I2Sr [No. 189]
functional: r2SCAN meta-GGA
E_form: -2.06 eV atom⁻¹
experiment: I2Sr (Pbca): formation enthalpy = -135.5 kcal/mol (298 K)

Ac6S12U [No. 148]
functional: r2SCAN+rVV10
NN U–S separation: 2.57 Å
NN Ac–S separation: 2.89 Å

Cd15Ge8P32PdSi8 [No. 81]
functional: r2SCANh
net spin moment: 0.00 Bohr magnetons per atom

Ti4TaAl3 [P4/mmm]
functional: r2SCAN meta-GGA
bulk modulus K: 125 GPa

CaIr2Zn3 [No. 191]
functional: r2SCAN meta-GGA
calcium 3d density of states at the Fermi energy per eV per calcium atom: 0.25
iridium 5d density of states at the Fermi energy per eV per iridium atom: 0.85
zinc 3d density of states at the Fermi energy per eV per zinc atom: 0.016

CaYb2SbBr3 [P4/mmm]
functional: r2SCAN+rVV10
Yb 5d orbital occupancy per atom: 1.3
DOS-weighted average of E − E_VBM over occupied Yb 5d states: -4.69 eV
Yb 4f orbital occupancy per atom: 13.9
DOS-weighted average of E − E_VBM over occupied Yb 4f states: -0.21 eV
Sb 5s orbital occupancy per atom: 1.4
DOS-weighted average of E − E_VBM over occupied Sb 5s states: -9.80 eV

ErGaNi [No. 62]
functional: r2SCAN meta-GGA
main component Vzz of the EFG tensor at Ni: 4.21 ×10²¹ V/m²
quadrupole asymmetry parameter for nickel: 0.45
Ni NQCC (absolute value): 16.5 MHz
maximum nickel nuclear quadrupole resonance (NQR) frequency: 8.52 MHz
main component Vzz of the EFG tensor at Ga: 5.92 ×10²¹ V/m²
quadrupole asymmetry parameter for gallium: 0.06

La2Rh3ZnGa4 [P-4m2]
functional: r2SCAN meta-GGA
Zn NQCC (absolute value): 2.50 MHz
maximum zinc nuclear quadrupole resonance (NQR) frequency: 0.749 MHz